Simulation summary

orthorhombic gallium vanadium oxide (Ga$_2$VO$_4$) [Imma] was studied in r2SCAN+U, where its bulk elastic modulus equals 200 GPa.